Within DFT (r2SCAN), the intermetallic LiAg11Au4(111) surface (I4/mmm) is found to have a surface energy of 0.92 J/m².
TlPbSeCl (R3m) was studied in r2SCAN shifted to the HSE06 gap with spin–orbit coupling, where its no(589 nm) equals 3.48 and its refractive index nc at 589 nm equals 3.41.
LaCu2As2O4Se2 (C2/m) was studied in DFT (r2SCAN), where its magnetic moment per atom equals 0.00 Bohr magnetons per atom.
Within DFT (r2SCAN), Zr6AuGa (Pm-3) is found to have an unscreened intraband plasma energy of 3.22 eV, a first (lowest) plasmon energy of 16.03 eV, a plasmonic quality factor −ε1/ε2 at 633 nm of 0.68, a solar absorptance αs (opaque) of 33 %, a fraction of daylight transmitted by a 10-nm-thick film of 21 % and a mean ε2 over 800–2500 nm (interband only, no Drude term) of 60.
intermetallic SrMg5Bi4 (P-3m1) was studied in hybrid DFT (HSE06) (remark: without spin-orbit coupling), where its computed VBM–CBM gap equals 0.59 eV.
CsKRb2Mg4Bi4 (I4mm) was studied in DFT (r2SCAN), where its E_f equals -0.62 eV/atom.
ordered LiCl0.75Br0.25 (Pm-3m) (biaxially strained by -1.2% in the (001) plane) was studied in DFT (PBEsol), where its min. optical phonon freq. at Γ (imag. as negative) equals 89.95 cm-1.
Y3InCu4O8 (yttrium indium copper oxide) (R-3m) was studied in PET-OMAD-S (machine-learned potential), where its atomic volume equals 14.7 Å^3/atom.
Within DFT (r2SCAN), BaFe2Se4 (barium iron selenide) (I4/m) is found to have an average iron spin moment with its induced spin polarisation included of 3.98 μ_B.
Ti2Ta4In3C3 (titanium tantalum indium carbide) (C2/c) was studied in DFT (r2SCAN), where its atomic volume equals 15.3 Å^3/atom.
Within DFT (r2SCAN), intermetallic AgZn3 (P-6m2) is found to have an E_f of -0.02 eV/atom. Experimentally, AgZn3 (P63/mmc) has a formation enthalpy of -21.8 kJ/mol (298 K).
Be3(PO4)2·2H2O (C2/c) was studied in DFT (r2SCAN) (remark: without LO-TO splitting), where its highest phonon wavenumber at q = 0 (without LO–TO splitting) equals 3669 cm-1.
Within hybrid DFT (HSE06), ordered In0.75Ga0.25Te (Cmcm) is found to have an atomic volume of 32.4 Å^3/atom.
Within r2SCAN+rVV10, Hg3AsS4Cl (P6_3mc) (T = 300 K) is found to have a 50% thermal conductivity accumulation frequency at 100 nm grain size of 28 cm-1 and a 90% thermal conductivity accumulation frequency at 100 nm grain size of 96 cm-1.
P-type transport in β-Mg2P2O7 (C2/m) was studied in HSE06 with spin–orbit coupling, where its 600 K Seebeck coefficient when doped to 1e+18 carriers per cubic centimeter equals 734 μV K⁻¹, its 600 K Seebeck coefficient when doped to 1e+19 carriers per cubic centimeter equals 536 μV K⁻¹, its 600 K Seebeck coefficient when doped to 1e+20 carriers per cubic centimeter equals 340 μV K⁻¹ and its 600 K Seebeck coefficient when doped to 1e+21 carriers per cubic centimeter equals 158 μV K⁻¹.
Within vdW-DF, ordered Cs0.5K0.5H (R3m) (cell parameters taken from RbKH2) is found to have a computed VBM–CBM gap of 2.89 eV.
intermetallic Hf8Rh3Ag (P4/mmm) was studied in DFT (r2SCAN), where its Hf 5d contribution to N(EF) in states per eV per Hf atom equals 0.52, its Rh 4d contribution to N(EF) in states per eV per Rh atom equals 0.62 and its Ag 4d contribution to N(EF) in states per eV per Ag atom equals 0.048.
Ag2CuAsS4 (Pc) (temperature: 300) was studied in r2SCAN+rVV10, where its r2SCAN Boltzmann-transport lattice thermal conductivity κl along the best-conducting direction at 300 K equals 0.46 W/(m·K), its isotope-pure κph at T = 300 K, averaged over directions (BTE, r2SCAN) equals 0.42 W/(m·K), its Γ_4ph/Γ_total of heat-carrying phonons at 300 K (r2SCAN, BTE) equals 27.2 %, its phonon mean free path at 50% cumulative lattice thermal conductivity at 300 K (BTE, r2SCAN) equals 8.2 nm, its κph,a (300 K, r2SCAN BTE) equals 0.46 W/(m·K) and its component of the lattice thermal conductivity tensor along b at 300 K (DFT-r2SCAN, BTE) equals 0.34 W/(m·K).
intermetallic Au6Sn5 (C2/c) was studied in DFT (r2SCAN), where its magnetic moment per atom equals 0.00 Bohr magnetons per atom.
Within r2SCAN+rVV10, CsEuAsS3 (P2_1/c) is found to have a bulk modulus divided by modulus of rigidity of 2.09, a speed of longitudinal sound waves of 3.08 km s⁻¹, a sound velocity vT (shear mode) of 1.67 km s⁻¹, a mean sound velocity vm of 1.86 km s⁻¹, a θD of 183 K and an amorphous limit of the lattice thermal conductivity of 0.39 W/(m·K).
Within DFT (PBEsol), LuGa2N3 (lutetium gallium nitride) (Imm2) (cell parameters taken from LuAl2N3) is found to have a min. optical phonon freq. at Γ (imag. as negative) of 102.7 cm-1.
Within DFT (r2SCAN), intermetallic Ru3Rh2Pt (C2/m) is found to have an average Bader volume per Ru atom of 13.3 Å3, an average Bader volume per Rh atom of 13.7 Å3 and an average Bader volume per Pt atom of 15.9 Å3.
Within DFT (r2SCAN), LaCm4N5 (I4) is found to have a maximum ρλ over the transport axes of 641 ×10⁻¹⁶ Ω m² and a spin polarization of the current of 98 %.
Within r2SCAN+rVV10, Sr2InGaSe5 (strontium indium gallium selenide) (Cmc2_1) is found to have a shear modulus G of 21.5 GPa, a modulus of elasticity of 55.6 GPa, a Poisson ratio of 0.29, a ρ of 5.32 g/cc, a bulk modulus of 43.2 GPa and a universal anisotropy of 1.7.
Within r2SCAN+rVV10, YGaTe3 (yttrium gallium telluride) (Ama2) is found to have a pressure coefficient of the band gap dE_g/dP of -102 meV/GPa, a computed band gap volume deformation potential of 1.68 eV, a computed dE_g^dir/d ln V of 0.30 eV and a bulk modulus of 16.6 GPa.
Ca2O (P42/mnm) was studied in DFT (r2SCAN), where its ρ equals 2.57 g/cc, its energy above the lowest-energy combination of other phases equals 287 meV per atom, its cohesive energy of the solid equals 4.19 eV/atom and its density of states at the Fermi level equals 0.11 per eV per atom.
Within DFT (r2SCAN), ZnBeS2 (Pmn21) is found to have a max. phonon frequency of 610 cm-1, an ωLO,max at Γ of 610 cm-1, a mean vibrational frequency of 302 cm-1, a ΘD from the first moment of the phonon DOS of 580 K, a widest gap in the phonon density of states of 70 cm-1 and an E_ZPE of 56.2 meV per atom.
Within DFT (r2SCAN), CaRuO3 (calcium ruthenium oxide) (R-3c) is found to have a real part of the dielectric constant at a wavelength of 633 nm of 5.8 and an imaginary part of the dielectric function at 633 nm of 1.6.
N-type carriers in IrP3O9 (P-1) was studied in HSE06 with spin–orbit coupling, where its 900 K Seebeck coefficient when doped to 1e+18 carriers per cubic centimeter equals -765 μV K⁻¹, its 900 K Seebeck coefficient when doped to 1e+19 carriers per cubic centimeter equals -566 μV K⁻¹, its 900 K Seebeck coefficient when doped to 1e+20 carriers per cubic centimeter equals -368 μV K⁻¹ and its 900 K Seebeck coefficient when doped to 1e+21 carriers per cubic centimeter equals -173 μV K⁻¹.
Na4UMo4O16 (sodium uranium molybdenum oxide) (I4_1/a) was studied in r2SCAN+U, where its cv at 298 K equals 0.494 J g⁻¹ K⁻¹.
Within OFR2, Mo2Ru3 (I4/mmm) is found to have a mean density of states in a window of roughly ±0.2 eV centred on EF of 1.206 states/eV per atom.
Within DD-RSH-CAM, Vac_Cs in CsK2Ho(PO4)2 (P-3m1) (remark: further charges may be stable; 4f levels left out) is found to have an acceptor level (0/1-) above Ev of 2.38 eV and an acceptor level (0/1-) below Ec of 6.90 eV.